r²SCAN+rVV10 run on SrPb2O2Te (P21/m) finished: electron effective mass along a direction 2° from [100] = 0.22 m_e, b-axis electron effective mass = 1.5 m_e, m_e* (2° from c*) = 1.8 m_e